{"formula": "monoclinic BePRb", "sg": "C2/m, monoclinic", "xc": "r²SCAN+rVV10", "formation energy from the elements [eV atom⁻¹]": -0.59}